Calculated properties

With r²SCAN+rVV10, we obtain for Pd(111) on Si-ended La2SiO5(010) (X1 oxyorthosilicate structure) (remark: this method failed a lab check: a work of adhesion's change between two substrates) a work of separation (WoS) of 0.99 J/m^2, a work of adhesion Wad (at most 2γ_metal) of 0.99 J/m^2 and an equilibrium contact angle of 118 degrees.

Calculations on P63/mmc Ti2AlC(0001) on Pm-3m TlCl(110) with r²SCAN+rVV10 (remark: this method failed a lab check: work of separation) yield a work of interfacial separation of 2.08 J/m^2.

With r²SCAN+rVV10, we obtain for β-Ta₂N(0001) on top of hexagonal hafnium diboride (0001) a work of interfacial separation of 8.98 J/m^2, a minimum distance across the interface d_min of 2.41 Å and a work function difference (Ta₂N minus HfB₂) of -1.36 eV.

With r²SCAN+rVV10, we obtain for cubic barium fluoride (111) on top of cubic rubidium fluoride (100) a work of interfacial separation of 0.409 J/m^2, a minimum distance across the interface d_min of 2.69 Å and a dipole potential step across the interface of 0.962 eV.